Computed values

- Ga2TeSe2 (Cm): rVV10 unit cell volume (Z = 4) 559.5 Å³, volume per atom 27.98 Å³
- In4LaNi (#63): DFT (PBE) volume of the unit cell 563.5 Å³, number of formula units Z 4
- DyGe2Mn2 (#139): PET-OMat-S (machine-learned potential) volume of the unit cell 167.8 Å³, number of atoms in the cell 10
- CaLu2Ru (#123): HSE06 hybrid DFT volume of the unit cell (4 atoms) 108.0 Å³
- SSnTe (#187): r2SCAN+rVV10 volume of the unit cell (Z = 2) 159.3 Å³
- AlIn2P3 (#44): PET-OMAD-S (machine-learned potential) conventional cell volume 283.0 Å³, number of formula units Z 2, volume per atom 23.59 Å³
- LaLiSSrTe2 (#63): DFT (PBEsol) cell volume (Z = 4) 676.6 Å³
- TaWGe4 (Cmmm): PET-OMAD-S (machine-learned potential) unit-cell volume (Z = 2) 184.6 Å³
- GeSi (#156): MACE-MPA-0 (machine-learned potential) volume of the conventional unit cell 173.9 Å³, number of formula units Z 4, volume per atom 21.74 Å³
- Ba2CoO2S2Zn (#156): DFT (PBEsol) unit cell volume (8 atoms) 161.8 Å³
- AlGaIn2Sb4 (#115): MACE-MPA-0 (machine-learned potential) unit-cell volume 262.6 Å³, number of formula units Z 1
- potassium hexachlorohafnate (#150): r2SCAN meta-GGA unit cell volume 910.7 Å³, number of atoms in the cell 27
- SiSn (P63mc): DFT (PBE) unit cell volume 111.3 Å³, number of formula units Z 2
- SiSe (P-1): DFT-LDA unit-cell volume 99.00 Å³, number of atoms in the cell 4, volume per atom 24.75 Å³
- CaP2PdZn (#119): r2SCAN meta-GGA unit-cell volume (Z = 2) 170.9 Å³
- GeI6Na2Sn (#146): PET-MAD-S 1.6 (machine-learned potential) conventional cell volume (hexagonal axes) 1200 Å³, number of atoms in the cell 30
- C12H10ClFN2O2 (#2): r2SCAN+rVV10 conventional cell volume 560.6 Å³, number of atoms in the cell 56
- cubic tantalum carbide: DFT (PBE) conventional cell volume 89.58 Å³, number of atoms in the cell 8
- B12BrH12Rb3 (#166): r2SCAN meta-GGA volume of the conventional unit cell (hexagonal axes, 84 atoms) 1021 Å³, volume per atom 12.15 Å³
- CaO6PbZr2 (#25): DFT (PBEsol) conventional cell volume (Z = 1) 142.0 Å³, volume per atom 14.20 Å³
- B8CrW7 (#5): r2SCAN meta-GGA unit cell volume (Z = 2) 324.5 Å³
- Br6Cs2Th (#164): r2SCAN+rVV10 unit cell volume (Z = 1) 338.5 Å³
- thallium monosulfide (#71): r2SCAN+rVV10 unit cell volume 242.4 Å³, number of atoms in the cell 8
- AgCu2Zr (#225): MACE-MPA-0 (machine-learned potential) volume of the unit cell 257.3 Å³, number of formula units Z 4, volume per atom 16.08 Å³
- As2BGa (#160): revPBE unit-cell volume (hexagonal axes) 229.8 Å³, number of atoms in the cell 12, volume per atom 19.15 Å³
- AlFeLa2O6 (#148): HSE06 hybrid DFT unit cell volume (hexagonal axes) 344.1 Å³, number of atoms in the cell 30, volume per atom 11.47 Å³
- FeNiSb2 (P-3m1): r2SCAN+rVV10 unit cell volume 71.44 Å³, number of atoms in the cell 4
- Ag2Au2SSe (#38): PW91 (remark: doubtful: it relaxed to a cell whose proportions differ from the given one's by over 8%) volume of the conventional unit cell (12 atoms) 268.4 Å³
- Ga3InTe4 (#121): DFT (PBEsol) conventional cell volume (16 atoms) 437.8 Å³
- HfO6TaV2 (#146): r2SCAN meta-GGA (remark: not the ground state) unit-cell volume (hexagonal axes, Z = 3) 341.4 Å³
- Mn2AlB2 MAB phase (Cmmm): DFT (PBEsol) unit cell volume 88.29 Å³, number of formula units Z 2, volume per atom 8.829 Å³
- strontium oxide (#129): DFT-LDA cell volume 61.07 Å³, number of formula units Z 2